[r2SCAN+rVV10] niobium tetrabromide (space group C2/m, No. 12), temperature: 600 K: κ_L along a in a single 100 nm grain = 0.31 W m-1 K-1, κ_L ∥ b (within one 100 nm grain) = 1.8 W m-1 K-1, intragranular κ_lat along the c axis (grain size 100 nm) = 0.32 W m-1 K-1
[r2SCAN+rVV10] R-3m Sr3V2O8(01-15) on I-42d CuAlSe2(103): work of separation W_sep = 1.31 J m⁻², minimum interfacial distance = 1.81 Å, interface dipole = -2.27 eV
[r2SCAN+rVV10] C₂₆H₂₄CuN₆O₆ (space group P1̄, No. 2): net spin moment = 0.0 μ_B/atom
[DFT-r2SCAN] Li7PtO6 (space group R3): Li–O nearest-neighbor distance = 1.85 Å, Pt–O nearest-neighbor distance = 1.99 Å